At the vdW-DF-cx level, YbAgGe (ytterbium silver germanide) (space group P-62m, hexagonal) shows a rigidity modulus μ of the isotropic aggregate of 37.2 GPa, a tensile modulus (isotropic) of 96.7 GPa, a ν<sub>iso</sub> of 0.298, an elastic constant C<sub>11</sub> of 119 GPa, an elastic constant C<sub>12</sub> of 50.9 GPa and an elastic constant C<sub>13</sub> of 67.5 GPa. Experiment gives it a C11 of 61.8 GPa (hexagonal, single crystal, 4.2 K, zero field, ultrasonic phase comparison).
At the vdW-DF2 level, D024 TiNi<sub>3</sub> shows a rigidity modulus μ of the isotropic aggregate of 78.6 GPa, a tensile modulus (isotropic) of 203 GPa, a ν<sub>iso</sub> of 0.291, an elastic constant C<sub>11</sub> of 276 GPa, an elastic constant C<sub>12</sub> of 111 GPa and an elastic constant C<sub>13</sub> of 97.3 GPa.